{"formula": "Gd3Co13Ni2", "sg": "P6/mmm", "xc": "r2SCAN", "unit cell volume (Z = 1) [Å³]": 248.9}
{"formula": "monoclinic Ga2O3", "xc": "HSE06+D3", "unit cell volume (Z = 4) [Å³]": 206.6, "volume per atom [Å³]": 10.33}
{"formula": "W3SnS7Se", "sg": "P3m1, no. 156", "xc": "rev-vdW-DF2", "unit cell volume (Z = 1) [Å³]": 231.7}
{"formula": "Ni4Pt3Zn", "sg": "Pmma, no. 51", "xc": "r2SCAN", "unit cell volume [Å³]": 205.1, "number of formula units Z": 2}